Task: estimate the DFT (r2SCAN) result for Mg3PdZn2 (No. 65).
Answer: number of electrons in occupied 4d states per Pd atom 9.7, occupied Pd 4d band center relative to the Fermi level -3.31 eV, number of electrons in occupied 3d states per Zn atom 10 and occupied Zn 3d band center relative to the Fermi level -7.71 eV

Q: What does DFT (r2SCAN) give for ReRh2Pt2 (I4/mmm)?
A: The number of electrons in occupied 5d states per Re atom is 5.8, the occupied Re 5d band center relative to the Fermi level is -3.62 eV, the number of electrons in occupied 4d states per Rh atom is 8.2, the occupied Rh 4d band center relative to the Fermi level is -3.22 eV, the number of electrons in occupied 5d states per Pt atom is 8.9 and the occupied Pt 5d band center relative to the Fermi level is -3.35 eV.

Q: What does DFT (r2SCAN) give for La2Au6Al3 (R-3c)?
A: The number of electrons in occupied 5d states per La atom is 2.2, the occupied La 5d band center relative to the Fermi level is -2.76 eV, the number of electrons in occupied 4f states per La atom is 0.2, the occupied La 4f band center relative to the Fermi level is -2.43 eV, the number of electrons in occupied 5d states per Au atom is 9.6 and the occupied Au 5d band center relative to the Fermi level is -5.12 eV.

Task: estimate the DFT (r2SCAN) result for Co2RhGa3 (No. 123).
Answer: number of electrons in occupied 3d states per Co atom 8.0, occupied Co 3d band center relative to the Fermi level -1.87 eV, number of electrons in occupied 4d states per Rh atom 8.4, occupied Rh 4d band center relative to the Fermi level -3.08 eV, number of electrons in occupied 4s states per Ga atom 1.0 and occupied Ga 4s band center relative to the Fermi level -7.96 eV

Q: What does r2SCAN+rVV10 give for C12H17ClN3O6 (No. 43)?
A: The number of electrons in occupied 2p states per C atom is 2.7, the band center ε_2p − E_VBM of occupied C states is -5.85 eV, the number of electrons in occupied 1s states per H atom is 0.6, the band center ε_1s − E_VBM of occupied H states is -5.93 eV, the number of electrons in occupied 2p states per O atom is 4.6 and the band center ε_2p − E_VBM of occupied O states is -4.41 eV.

Q: What does DFT (r2SCAN) give for BaY2AgAu2In3 (No. 38)?
A: The number of electrons in occupied 5d states per Au atom is 9.6, the occupied Au 5d band center relative to the Fermi level is -4.96 eV, the number of electrons in occupied 5s states per In atom is 1.3, the occupied In 5s band center relative to the Fermi level is -5.53 eV, the number of electrons in occupied 5p states per In atom is 2.5 and the occupied In 5p band center relative to the Fermi level is -2.35 eV.

Q: What does DFT (r2SCAN) give for RbTlCO3 (No. 12)?
A: The number of electrons in occupied 4p states per Rb atom is 6.0, the band center ε_4p − E_VBM of occupied Rb states is -9.53 eV, the number of electrons in occupied 6s states per Tl atom is 1.8, the band center ε_6s − E_VBM of occupied Tl states is -3.21 eV, the number of electrons in occupied 6p states per Tl atom is 0.7 and the band center ε_6p − E_VBM of occupied Tl states is -2.67 eV.

Q: What does r2SCAN+rVV10 give for RbLiSrI4 (No. 11)?
A: The number of electrons in occupied 4p states per Rb atom is 6.0, the band center ε_4p − E_VBM of occupied Rb states is -10.08 eV, the number of electrons in occupied 5p states per I atom is 5.7 and the band center ε_5p − E_VBM of occupied I states is -1.27 eV.

Task: estimate the DFT (r2SCAN) result for LaHg3 (No. 194).
Answer: number of electrons in occupied 5d states per La atom 2.8, occupied La 5d band center relative to the Fermi level -2.11 eV, number of electrons in occupied 4f states per La atom 0.2, occupied La 4f band center relative to the Fermi level -1.79 eV, number of electrons in occupied 5d states per Hg atom 9.9 and occupied Hg 5d band center relative to the Fermi level -7.54 eV

Task: estimate the r2SCAN+rVV10 result for AgMn2GeTe4 (No. 121).
Answer: number of electrons in occupied 4p states per Ge atom 2.2, number of electrons in occupied 5s states per Te atom 1.8, occupied Te 5s band center relative to the Fermi level -11.76 eV, number of electrons in occupied 5p states per Te atom 4.7 and occupied Te 5p band center relative to the Fermi level -3.18 eV

Task: estimate the DFT (r2SCAN) result for Y4ZrAs5 (No. 87).
Answer: number of electrons in occupied 4d states per Y atom 2.0, number of electrons in occupied 4d states per Zr atom 2.8, occupied Zr 4d band center relative to the Fermi level -3.11 eV, number of electrons in occupied 4s states per As atom 1.5, occupied As 4s band center relative to the Fermi level -11.08 eV and number of electrons in occupied 4p states per As atom 3.9

Q: What does r2SCAN+rVV10 give for NH4CH2NS2 (ammonium dithiocarbamate) (No. 9)?
A: The number of electrons in occupied 2p states per C atom is 2.0, the band center ε_2p − E_VBM of occupied C states is -5.29 eV, the number of electrons in occupied 1s states per H atom is 0.5, the band center ε_1s − E_VBM of occupied H states is -8.57 eV, the number of electrons in occupied 2p states per N atom is 4.0 and the band center ε_2p − E_VBM of occupied N states is -7.72 eV.

Q: What does DFT (r2SCAN) give for K2PdTe3O12 (No. 166)?
A: The number of electrons in occupied 3p states per K atom is 6.0, the band center ε_3p − E_VBM of occupied K states is -11.81 eV, the number of electrons in occupied 4d states per Pd atom is 7.8, the band center ε_4d − E_VBM of occupied Pd states is -3.67 eV, the number of electrons in occupied 5s states per Te atom is 0.7 and the band center ε_5s − E_VBM of occupied Te states is -10.25 eV.

Task: estimate the r2SCAN+rVV10 result for Ce2NSBr2 (No. 26).
Answer: number of electrons in occupied 3p states per S atom 4.5, band center ε_3p − E_VBM of occupied S states -3.49 eV, number of electrons in occupied 4p states per Br atom 5.3 and band center ε_4p − E_VBM of occupied Br states -3.32 eV

Q: What does DFT (r2SCAN) give for VIr2Pt (P4/mmm)?
A: The number of electrons in occupied 3d states per V atom is 3.8, the occupied V 3d band center relative to the Fermi level is -2.57 eV, the number of electrons in occupied 5d states per Ir atom is 7.9, the occupied Ir 5d band center relative to the Fermi level is -3.69 eV, the number of electrons in occupied 5d states per Pt atom is 8.8 and the occupied Pt 5d band center relative to the Fermi level is -4.65 eV.

Q: What does DFT (r2SCAN) give for Y2CoIr3Si4 (No. 115)?
A: The number of electrons in occupied 3p states per Si atom is 2.8 and the occupied Si 3p band center relative to the Fermi level is -4.19 eV.

Q: What does r2SCAN+rVV10 give for CsYZnTe3 (No. 63)?
A: The number of electrons in occupied 5p states per Cs atom is 6.0, the band center ε_5p − E_VBM of occupied Cs states is -8.55 eV, the number of electrons in occupied 4d states per Y atom is 1.9, the number of electrons in occupied 3d states per Zn atom is 10, the band center ε_3d − E_VBM of occupied Zn states is -6.93 eV and the number of electrons in occupied 5s states per Te atom is 1.8.

Task: estimate the DFT (r2SCAN) result for Ti2TaSb (Ama2).
Answer: number of electrons in occupied 3d states per Ti atom 3.0, occupied Ti 3d band center relative to the Fermi level -1.51 eV, number of electrons in occupied 5d states per Ta atom 4.3, occupied Ta 5d band center relative to the Fermi level -1.88 eV, number of electrons in occupied 5s states per Sb atom 1.4 and occupied Sb 5s band center relative to the Fermi level -10.83 eV

Task: estimate the DFT (r2SCAN) result for MgZr6Bi (No. 38).
Answer: number of electrons in occupied 4d states per Zr atom 3.2, occupied Zr 4d band center relative to the Fermi level -1.43 eV, number of electrons in occupied 6s states per Bi atom 1.6, occupied Bi 6s band center relative to the Fermi level -11.80 eV, number of electrons in occupied 6p states per Bi atom 3.7 and occupied Bi 6p band center relative to the Fermi level -3.67 eV

Q: What does DFT (r2SCAN) give for CaSnO2S (P4mm)?
A: The number of electrons in occupied 5s states per Sn atom is 0.8, the band center ε_5s − E_VBM of occupied Sn states is -6.89 eV, the number of electrons in occupied 5p states per Sn atom is 1.2, the band center ε_5p − E_VBM of occupied Sn states is -4.58 eV, the number of electrons in occupied 2p states per O atom is 5.1 and the band center ε_2p − E_VBM of occupied O states is -2.53 eV.

Task: estimate the DFT (r2SCAN) result for MnAgAuZn (No. 216).
Answer: number of electrons in occupied 3d states per Zn atom 10 and occupied Zn 3d band center relative to the Fermi level -7.70 eV

Q: What does DFT (r2SCAN) give for Zr2Cu2Zn15 (No. 166)?
A: The number of electrons in occupied 4d states per Zr atom is 3.8, the occupied Zr 4d band center relative to the Fermi level is -1.83 eV, the number of electrons in occupied 3d states per Cu atom is 9.8, the occupied Cu 3d band center relative to the Fermi level is -3.09 eV, the number of electrons in occupied 3d states per Zn atom is 10 and the occupied Zn 3d band center relative to the Fermi level is -7.85 eV.

Q: What does r2SCAN+U give for Ca2LaMoO6 (No. 14)?
A: The number of electrons in occupied 2p states per O atom is 5.0 and the band center ε_2p − E_VBM of occupied O states is -3.45 eV.

Task: estimate the DFT (r2SCAN) result for PtAg (No. 187).
Answer: number of electrons in occupied 5d states per Pt atom 9.1, occupied Pt 5d band center relative to the Fermi level -2.83 eV, number of electrons in occupied 4d states per Ag atom 9.9 and occupied Ag 4d band center relative to the Fermi level -4.49 eV

Task: estimate the DFT (r2SCAN) result for GaF3 (gallium fluoride) (No. 204).
Answer: number of electrons in occupied 4s states per Ga atom 0.4, band center ε_4s − E_VBM of occupied Ga states -5.24 eV, number of electrons in occupied 4p states per Ga atom 0.6, band center ε_4p − E_VBM of occupied Ga states -2.93 eV, number of electrons in occupied 2p states per F atom 5.6 and band center ε_2p − E_VBM of occupied F states -1.36 eV

Q: What does DFT (r2SCAN) give for ZnSbBO5 (No. 15)?
A: The number of electrons in occupied 3d states per Zn atom is 9.9, the band center ε_3d − E_VBM of occupied Zn states is -4.66 eV, the number of electrons in occupied 5s states per Sb atom is 0.7, the band center ε_5s − E_VBM of occupied Sb states is -9.04 eV, the number of electrons in occupied 5p states per Sb atom is 1.1 and the band center ε_5p − E_VBM of occupied Sb states is -5.69 eV.

Q: What does r2SCAN+rVV10 give for C12H6O2Br4 (No. 5)?
A: The number of electrons in occupied 2p states per C atom is 2.7, the band center ε_2p − E_VBM of occupied C states is -5.47 eV, the number of electrons in occupied 1s states per H atom is 0.6, the band center ε_1s − E_VBM of occupied H states is -6.85 eV, the number of electrons in occupied 2p states per O atom is 4.6 and the band center ε_2p − E_VBM of occupied O states is -5.89 eV.

Q: What does r2SCAN+rVV10 give for C18H16N4Pt (No. 15)?
A: The number of electrons in occupied 2p states per N atom is 3.6, the band center ε_2p − E_VBM of occupied N states is -3.25 eV, the number of electrons in occupied 1s states per H atom is 0.7, the band center ε_1s − E_VBM of occupied H states is -5.26 eV, the number of electrons in occupied 5d states per Pt atom is 8.3 and the band center ε_5d − E_VBM of occupied Pt states is -2.56 eV.

Task: estimate the DFT (r2SCAN) result for PrTmS3 (No. 11).
Answer: number of electrons in occupied 5d states per Pr atom 1.8, number of electrons in occupied 5d states per Tm atom 1.8, number of electrons in occupied 3p states per S atom 4.7 and band center ε_3p − E_VBM of occupied S states -2.21 eV

Task: estimate the DFT (r2SCAN) result for Fe3Ga (No. 223).
Answer: number of electrons in occupied 3d states per Fe atom 6.8, occupied Fe 3d band center relative to the Fermi level -2.56 eV, number of electrons in occupied 4s states per Ga atom 1.3, occupied Ga 4s band center relative to the Fermi level -7.62 eV, number of electrons in occupied 4p states per Ga atom 2.8 and occupied Ga 4p band center relative to the Fermi level -3.72 eV

Task: estimate the DFT (r2SCAN) result for Sr2CaPd4Sn3 (No. 115).
Answer: number of electrons in occupied 4d states per Pd atom 9.5, occupied Pd 4d band center relative to the Fermi level -3.12 eV, number of electrons in occupied 5s states per Sn atom 1.5, occupied Sn 5s band center relative to the Fermi level -7.51 eV, number of electrons in occupied 5p states per Sn atom 3.2 and occupied Sn 5p band center relative to the Fermi level -2.48 eV

Task: estimate the r2SCAN+U result for RbPu(CO3)2 (C2/c).
Answer: number of electrons in occupied 4p states per Rb atom 6.0, band center ε_4p − E_VBM of occupied Rb states -10.97 eV, number of electrons in occupied 6d states per Pu atom 1.1, band center ε_6d − E_VBM of occupied Pu states -6.38 eV, number of electrons in occupied 5f states per Pu atom 5.2 and band center ε_5f − E_VBM of occupied Pu states -0.86 eV